compound; symmetry; method; elastic constant (C44) [GPa]; elastic constant (C55) [GPa]; elastic constant (C66) [GPa]
Mn2MoB4; Immm; r2SCAN meta-GGA; 199; 211; 220